Computed values

CdAs₂ (cadmium diarsenide) (I4₁22, #98), O-on-As substitution (O_As)
functional: r²SCAN+rVV10 with HSE06 band edges
remark: further charges may be stable
ε(+/0) − E_v: 0.92 eV
E_c − ε(+/0): 0.01 eV

α-quartz silica, B-on-Si substitution (B_Si)
functional: HSE
ε(+/0) − E_v: 0.26 eV
E_c − ε(+/0): 7.52 eV
ε(0/−) − E_v: 1.89 eV
E_c − ε(0/−): 5.89 eV

polar orthorhombic zirconia, C-on-O substitution (C_O), at (0.13, 0.43, 0.36), Wyckoff 4a
functional: HSE
remark: further charges may be stable
ε(0/2−) − E_v: 3.22 eV
E_c − ε(0/2−): 2.29 eV

BaTe3 (P-421m), O on Te's site, site 4e at 0.2 0.7 0.5
functional: r²SCAN+rVV10 with HSE06 band edges
remark: further charges may be stable
ε(2+/0) − E_v: 0.17 eV
E_c − ε(2+/0): 1.32 eV
ε(0/2−) − E_v: 1.10 eV
E_c − ε(0/2−): 0.39 eV

Pd₃CaBa₂O₆ (Fmmm, #69), La-on-Ca substitution (La_Ca)
functional: DD-RSH-CAM
ε(+/0) − E_v: 2.47 eV
E_c − ε(+/0): 1.62 eV

BaTi2O5 (Pnma), Cl on O's site, site 4c at 0.1 0.25 0.92
functional: r²SCAN with HSE06 band edges
remark: further charges may be stable
ε(+/0) − E_v: 3.94 eV
E_c − ε(+/0): 0.60 eV

GeS₂ (germanium disulfide) (I4̄2d, #122), Ge-on-S antisite (Ge_S)
functional: HSE
ε(2+/0) − E_v: 1.24 eV
E_c − ε(2+/0): 2.46 eV
ε(0/2−) − E_v: 2.55 eV
E_c − ε(0/2−): 1.15 eV

ZnMg₂N₂ (I4/mmm, #139), O-on-N substitution (O_N)
functional: HSE
remark: further charges may be stable
ε(+/0) − E_v: 1.29 eV
E_c − ε(+/0): 0.04 eV